Calculated properties

At the PET-MAD-S 1.6 (machine-learned potential) level, RbClF₆ in #166 shows a volume of the unit cell (hexagonal axes) of 372.3 Å³ and a number of formula units Z of 3.
According to PBE+D2, Ga4As3P in P-43m has a cell volume of 173.2 Å³ and a number of atoms in the cell of 8.
According to PET-OMat-S (machine-learned potential), ScCuRbN₂ in #115 has a cell volume V of 95.29 Å³, a number of atoms in the cell of 5 and a volume per atom of 19.06 Å³.
At the DFT (PBEsol) level, SnCu₂SeTe₂ in #36 shows a unit-cell volume (24 atoms) of 630.6 Å³.